Simulation summary

We ran anisotropic Eliashberg theory in r2SCAN on Al₆Ni₅ (space group #71) and found that its anisotropic Eliashberg Tc (r2SCAN, with any spin-orbit correction) is 0.0 K. We ran anisotropic Eliashberg theory in r2SCAN on GaZr (space group #141) and found that its anisotropic Eliashberg Tc (r2SCAN, with any spin-orbit correction) is 0.0 K. When P₃Pd₄Pr₂ (space group #119) is calculated with anisotropic Eliashberg theory in r2SCAN, the anisotropic Eliashberg Tc (r2SCAN, with any spin-orbit correction) is 0.0 K. When LiNi₄Si (space group #65) is calculated with anisotropic Eliashberg theory in r2SCAN, the anisotropic Eliashberg Tc (r2SCAN, with any spin-orbit correction) is 0.0 K.